Calculated properties

Compound & Symmetry & Method & Remark & Result \\
\hline
RuScCa$_{2}$O$_{6}$ & Fm-3m, cubic & rSCAN & not the ground state & cell volume V (Z = 4) 491.0 Å³ \\
Mg$_{2}$SeTe & P$\bar{6}$m2 & DFT-PBE & - & unit-cell volume 95.18 Å³; number of atoms in the cell 4 \\